LT-PtTiGe by r2SCAN+rVV10 → volume of the unit cell (Z = 4) 208.6 Å³